DFT results

* Sr₂V(BO₃)₂ in #166: HSE calculated direct band gap 3.15 eV
* tetragonal lanthanum oxyfluoride: HSE calculated direct band gap 6.45 eV, calculated fundamental gap including spin–orbit effects 6.36 eV
* Zr2ON2 in P1: r²SCAN calculated direct band gap 2.18 eV
* Li₃V₂(PO₄)₃ in #14: r2SCAN+U calculated direct band gap 1.49 eV
* Rb₂PdCl₃F in #38: HSE calculated direct band gap 3.23 eV, calculated fundamental gap including spin–orbit effects 3.18 eV
* Cs₂CuH₅ in #107: HSE calculated direct band gap 2.33 eV, calculated fundamental gap including spin–orbit effects 2.32 eV
* La₂NiRuO₆ in #148: HSE calculated direct band gap 2.07 eV
* downeyite (selenium dioxide): r2SCAN+rVV10 calculated direct band gap 4.27 eV